{"formula": "C22H30CuN4O14S2", "sg": "#2", "xc": "r2SCAN+rVV10", "E_form [eV atom⁻¹]": -0.5}
{"formula": "CaLa2TiO6", "sg": "#148", "xc": "MACE-MPA-0 (machine-learned potential)", "E_form [eV atom⁻¹]": -3.4}
{"formula": "PbSnTe2", "sg": "#160", "xc": "r2SCAN+rVV10", "E_form [eV atom⁻¹]": -0.3}
{"formula": "NiSO4·H2O", "sg": "C2/c", "xc": "PBE+D3", "remark": "D3 may have made this false", "E_form [eV atom⁻¹]": -1.2}
{"formula": "SrAg2Se2", "sg": "#164", "xc": "rSCAN", "E_form [eV atom⁻¹]": -1.0}
{"formula": "Cs3NbCl7", "sg": "P4/mbm", "xc": "r2SCAN+rVV10", "E_form [eV atom⁻¹]": -2.1}
{"formula": "ordered Mg0.2Hg0.2Zn0.6Te", "sg": "#160", "xc": "MACE-MPA-0 (machine-learned potential)", "E_form [eV atom⁻¹]": -0.5}
{"formula": "Sc3RhGaAl2Sn2", "sg": "#38", "xc": "r²SCAN", "E_form [eV atom⁻¹]": -0.7}
{"formula": "NbMnAuSnSi", "sg": "#36", "xc": "r²SCAN", "E_form [eV atom⁻¹]": -0.2}
{"formula": "YCu2Sb2", "sg": "#63", "xc": "r²SCAN", "E_form [eV atom⁻¹]": -0.5}
{"formula": "orthorhombic NiGe", "sg": "Pnma", "xc": "PBEsol", "E_form [eV atom⁻¹]": -0.4}
{"formula": "YPd3As2", "sg": "#12", "xc": "r²SCAN", "E_form [eV atom⁻¹]": -0.8}